r2SCAN with HSE06 band edges predicts that crystalline VAlN2 on amorphous Al2O3 with 2 O/nm² between them (remark: a learned potential made the glass; doubtful) has a hole barrier of 3.838 eV.
r2SCAN with hybrid band edges predicts that GaN covered by a-B0.9Nb0.1O1.6 (remark: a learned potential made the glass) has a hole barrier of 2.28 eV.
r2SCAN+rVV10 with HSE06 band edges predicts that a Pnnm Pd2B(110)/R-3m Bi2Se3(0001) stack (remark: this method failed a lab check: a barrier's change between two metals on one substrate) has a hole barrier of 1.14 eV.
r2SCAN with HSE06 band edges predicts that largely disordered La on an a-HfO2 substrate, interfacial oxygen 4.5 nm⁻² (remark: a learned potential made the glass; doubtful) has a hole barrier of 4.616 eV.